| Compound | Symmetry | System | Theory | Result | observed |
|---|---|---|---|---|---|
| LaBiFe2O6 | R-3 | - | r2SCAN+rVV10 | net magnetic moment μ 0.00 μB/atom | - |
| MgCu4Sn-type LaMgNi4 | - | - | r2SCAN+rVV10 | formation energy -0.23 eV/atom | - |
| Ba2CuSbF2 | No. 160 | - | r2SCAN+rVV10 with independent particles and HSE06's gap | electronic contribution to the relative permittivity at the independent-particle level 6.85; maximum theoretical power conversion efficiency (PCE) of a solar absorber layer 500 nm thick 15.8 %; α at λ = 589 nm 2.71 per μm | - |
| cubic perovskite potassium tantalate | - | - | GW (G₀W₀@LDA) | calculated VBM–CBM gap 3.56 eV | band gap 3.6 eV (n-type) |
| KMg2Zn2As3 | R-3m | - | r2SCAN+rVV10 | net magnetic moment μ 0.00 μB/atom | - |
| PtGa2Te4 | No. 87 | - | r2SCAN+rVV10 | net magnetic moment μ 0.00 μB/atom | - |
| 1T-LiTiSe2 | - | - | PBEsol | calculated VBM–CBM gap 0.00 eV | - |
| HfTiC | No. 160 | - | PET-OMAD-S (machine-learned potential) | frequency of the lowest Γ-point optical mode (negative values denote imaginary frequencies) 197.4 cm^-1 | - |
| CdTe | I4/mmm | - | PBE | theoretical density 4.46 g/cm3; decomposition energy ΔE_d (compound minus competing phases) 130 meV/atom; E_coh per atom 1.92 eV/atom | CdTe (F-43m): density 5.86 g/cm³ (300 K); CdTe (ZnS type, F-43m): cohesive energy 99 kcal/mol, or 2.15 eV per atom (atomization enthalpy at 298 K, thermochemical cycle) |
| W2IrPt | No. 25 | - | r2SCAN | incompressibility 341 GPa | - |
| face-centered cubic aluminum | - | biaxial ε_∥ = -0.8%, (111) plane | r2SCAN | basal-plane ρλ 5.386 10⁻¹⁶ Ω m²; ρλ product along [001] 5.217 10⁻¹⁶ Ω m²; elastic strain energy 0.935 meV/atom; average in-plane stress (tensile positive) -1.370 GPa | - |
| SrPb | No. 221 | - | LDA | formation energy -0.59 eV/atom | - |
| LiBaP | No. 194 | temperature: 600, doping: 20 | a relaxation time of 10 fs in r2SCAN with spin-orbit coupling | n-type PF_max (600 K, τ = 10 fs) 42.8 μW/(cm K²); peak thermoelectric power factor (PF) for holes at 600 K with a constant relaxation time of 10 fs 26.3 μW/(cm K²) | - |
| HfNbB2 | No. 166 | - | r2SCAN | DOS near E_F (about ±0.2 eV) 0.354 states/eV per atom; ⟨v_F⟩ 6.874 10⁵ m/s; G_VRH 124.2 GPa; Young's modulus E in the Hill approximation 310.2 GPa; single-crystal elastic constant C11 358.8 GPa; single-crystal elastic constant C12 116.2 GPa | - |
| orthorhombic tridymite (silica) | No. 20 | +1.5% (001) biaxial strain, out-of-plane dimension fixed | PBEsol | ε_s 3.9 | unstrained SiO2 (amorphous, quartz glass): static permittivity 3.8 |
| ZnGeO3 | R-3c | - | a calculation of effective masses (r2SCAN on HSE06's structure, without spin-orbit coupling) | hole effective mass in the lightest direction 2.01 mₑ; hole effective mass in the heaviest direction 4.64 mₑ; splitting between the top two valence bands at the VBM 0.00 eV; smallest vertical gap to the next band up among states near the conduction band edge 3.48 eV; smallest energy separation to the next band among states near the valence band maximum 0.00 eV | - |
| La2Bi3Te3I9 | No. 8 | - | HSE06+D3 | V/N 37.4 Å³ per atom | - |
| Sr2BiTaO6 | No. 4 | - | r2SCAN | calculated VBM–CBM gap 3.82 eV | - |
| TiS2 | P-3m1 | sheet, 3 layers | LDA | energy of cleavage 0.42 J/m2 | - |
| LiAgIn2Te4 | No. 121 | - | r2SCAN | V/N 33.5 Å³ per atom | - |
| SrMgZn4P4 | C2/m | - | r2SCAN | formation energy -0.64 eV/atom | - |
| GeSi3 | No. 42 | - | Tersoff (force field) | V/N 21.9 Å³ per atom | - |
| LaY3 | No. 221 | - | r2SCAN | V/N 34.5 Å³ per atom | - |
| LiF | P42/mnm | compare: structure | PBE against the same structure | energy with respect to the lower-energy polymorph reported for the trial (PBE) -1 meV/atom | - |